* Ag2GeO3 (space group P212121): PBEsol unit cell volume 336.5 Å³, number of atoms in the cell 24
* delta-Y2S3 (space group P21/m): BLYP unit-cell volume (30 atoms) 755.7 Å³
* CaPt2Bi2 (space group P2_1/m): r2SCAN+rVV10 conventional cell volume 244.9 Å³, number of atoms in the cell 10, volume per atom 24.49 Å³
* ScHf6Pt7Ge7 (space group R3): r2SCAN unit-cell volume (hexagonal axes) 1217 Å³, number of atoms in the cell 63, volume per atom 19.31 Å³